Simulation summary

When tetragonal Al3Fe2Ru in P4/mmm is calculated with PBEsol+SOC (remark: other calculations of this phase find no net moment), the net moment is 2.84 μB per formula unit.

When orthorhombic CaGa5Sc4 in Cmcm is calculated with DFT-PBE, the net moment is 0.00 μB per formula unit.

We ran r2SCAN+rVV10 on monoclinic Cs2GeS2Te in C2/m and found that its net moment is 0.00 μB per formula unit.

We ran DFT (r2SCAN) on NiAuPbSn in P3m1 and found that its net moment is 0.00 μB per formula unit.

When tetragonal Cl4CuLi3 in I4/mcm is calculated with r2SCAN+rVV10, the net moment is 0.00 μB per formula unit.

When trigonal S2Se2VW in P3m1 is calculated with optB88-vdW (remark: another spin order may be lower), the net moment is 0.78 μB per formula unit.

When Ti3Ag2Ge3 in Pmmn is calculated with DFT (r2SCAN), the net moment is 0.00 μB per formula unit.

When orthorhombic AsLaS in Pnma is calculated with r2SCAN+D4, the net moment is 0.00 μB per formula unit.

We ran DFT (r2SCAN) on monoclinic Ca2Pt2Sb in C2/c and found that its net moment is 0.00 μB per formula unit.

We ran DFT (r2SCAN) on LaGdAu in Pnma and found that its net moment is 0.00 μB per formula unit.

When hexagonal CoFe3 in P-6m2 is calculated with DFT (r2SCAN), the net moment is 10.1 μB per formula unit.

When triclinic Bi14Br16Pd in P-1 is calculated with r2SCAN+rVV10, the net moment is 0.00 μB per formula unit.

When RbBaCaTeO5F in P4/nmm is calculated with DFT (r2SCAN), the net moment is 0.00 μB per formula unit.

We ran DFT-PBE on hexagonal CaNi2 in P63/mmc and found that its net moment is 0.00 μB per formula unit.

We ran DFT (r2SCAN) on tetragonal BeCuNiSi in P4/nmm and found that its net moment is 0.00 μB per formula unit.

When SrMnCl4 in P2/c is calculated with r2SCAN+U+rVV10, the net moment is 0.00 μB per formula unit.